[r²SCAN with HSE06 band edges] Al2(CN2)3 (R-3c, No. 167), N self-interstitial: unpaired electrons (charge +1) = 0.00, unpaired electrons (charge 0) = 1, unpaired electrons (charge -1) = 0.00, unpaired electrons (charge -3) = 0.00
[r²SCAN with HSE06 band edges] MgHgZn2S4 (I-42m, No. 121), Fe on the Mg site: unpaired electrons (charge +1) = 5, unpaired electrons (charge 0) = 4
[r²SCAN+rVV10 with HSE06 band edges] MgBe2Te3 (Cc, No. 9), Mg vacancy (remark: further charges may be stable): unpaired electrons (charge -1) = 1, unpaired electrons (charge -2) = 0.00
[r²SCAN with HSE06 band edges] beta-SbO2 (C2/c), C on O's site, site 8f at 0.19 0.45 0.68: unpaired electrons (charge +4) = 0.00, unpaired electrons (charge +3) = 1, unpaired electrons (charge +2) = 0.00, unpaired electrons (charge 0) = 2, unpaired electrons (charge -1) = 1, unpaired electrons (charge -2) = 0.00
[r²SCAN with HSE06 band edges] AlN (P42/mnm), interstitial Al: unpaired electrons (charge +3) = 0.00, unpaired electrons (charge +2) = 1, unpaired electrons (charge +1) = 0.00, unpaired electrons (charge 0) = 1, unpaired electrons (charge -1) = 0.00
[r²SCAN+rVV10 with HSE06 band edges] Rb2S2 (P-62m, No. 189), As on the S site, 4h site at (1/3, 2/3, 0.18): unpaired electrons (charge +1) = 2, unpaired electrons (charge 0) = 1, unpaired electrons (charge -1) = 0.00
[r²SCAN with HSE06 band edges] Sc2SeS2 (Immm), S vacancy (remark: further charges may be stable): unpaired electrons (charge +2) = 0.00, unpaired electrons (charge +1) = 1, unpaired electrons (charge 0) = 0.00
[r²SCAN with HSE06 band edges] Ag2MgSnS4 (P-42m), Sn vacancy (remark: further charges may be stable): unpaired electrons (charge +2) = 0.00, unpaired electrons (charge +1) = 1, unpaired electrons (charge 0) = 0.00, unpaired electrons (charge -2) = 0.00
[r²SCAN with HSE06 band edges] KBePO4 (Pna2_1, No. 33), K vacancy (remark: further charges may be stable): unpaired electrons (charge 0) = 1, unpaired electrons (charge -1) = 0.00
[r²SCAN with HSE06 band edges] CaZrV2O8 (I-4m2, No. 119), Cr on the Zr site: unpaired electrons (charge +1) = 1, unpaired electrons (charge 0) = 2, unpaired electrons (charge -1) = 3, unpaired electrons (charge -2) = 4
[r²SCAN with HSE06 band edges] B6P (R-3m, No. 166), Si on the P site (remark: further charges may be stable): unpaired electrons (charge 0) = 1, unpaired electrons (charge -1) = 0.00
[r²SCAN+rVV10 with HSE06 band edges] WS2 (P-6m2, No. 187), W antisite on the S site, 2h site at (1/3, 2/3, 0.08): unpaired electrons (charge +1) = 1, unpaired electrons (charge 0) = 2
[r²SCAN with HSE06 band edges] AgGaGeS4 (I-4, No. 82), S vacancy: unpaired electrons (charge +2) = 0.00, unpaired electrons (charge 0) = 0.00, unpaired electrons (charge -1) = 1, unpaired electrons (charge -2) = 0.00
[r²SCAN+rVV10 with HSE06 band edges] Bi(HSeO3)(SeO3) (Cc, No. 9), O vacancy, on the 4a site, fractional coordinates 0.22, 0.33, 0.62 (remark: further charges may be stable): unpaired electrons (charge +2) = 0.00, unpaired electrons (charge +1) = 1, unpaired electrons (charge 0) = 0.00
[r²SCAN with HSE06 band edges] BaGa(BO3)F2 (P63/m), Ba vacancy: unpaired electrons (charge -1) = 1, unpaired electrons (charge -2) = 0.00
[r²SCAN+rVV10 with HSE06 band edges] MgZnSe2 (I-42d, No. 122), Zn antisite on the Se site (remark: further charges may be stable): unpaired electrons (charge +4) = 0.00, unpaired electrons (charge +2) = 0.00, unpaired electrons (charge +1) = 1, unpaired electrons (charge 0) = 0.00, unpaired electrons (charge -1) = 1
[r²SCAN with HSE06 band edges] barite (BaSO4), Na on the Ba site (remark: further charges may be stable): unpaired electrons (charge 0) = 1, unpaired electrons (charge -1) = 0.00
[r²SCAN+rVV10 with HSE06 band edges] 1T-SnSe2 (P-3m1), Se vacancy (remark: further charges may be stable): unpaired electrons (charge +2) = 0.00, unpaired electrons (charge +1) = 1, unpaired electrons (charge 0) = 0.00
[r²SCAN with HSE06 band edges] Ba2YHO3 (P4/nmm), O vacancy, site 2c at 0.25 0.25 0.92 (remark: further charges may be stable): unpaired electrons (charge +2) = 0.00, unpaired electrons (charge +1) = 1, unpaired electrons (charge 0) = 0.00
[r²SCAN+rVV10 with HSE06 band edges] YScSe3 (C2/m), interstitial Sc (remark: further charges may be stable): unpaired electrons (charge +3) = 0.00, unpaired electrons (charge +2) = 1
[r²SCAN with HSE06 band edges] B-Ta2O5, Si interstitial (remark: further charges may be stable): unpaired electrons (charge +4) = 0.00, unpaired electrons (charge +3) = 1
[r²SCAN+rVV10 with HSE06 band edges] Ag2In2TeSe3 (C2, No. 5), Ag antisite on the In site (remark: further charges may be stable): unpaired electrons (charge -1) = 1, unpaired electrons (charge -2) = 0.00
[r²SCAN with HSE06 band edges] Zr3O3N2 (Cmcm, No. 63), S on the N site: unpaired electrons (charge +1) = 0.00, unpaired electrons (charge -1) = 2, unpaired electrons (charge -3) = 0.00
[r²SCAN+rVV10 with HSE06 band edges] ZnTe, Fe interstitial: unpaired electrons (charge +2) = 4, unpaired electrons (charge +1) = 3, unpaired electrons (charge 0) = 2, unpaired electrons (charge -1) = 3